Simulation summary

With r2SCAN+rVV10, we obtain for Na2SnSe2 (P-3m1) a cell volume (5 atoms) of 130.9 Å³ and a volume per atom of 26.18 Å³.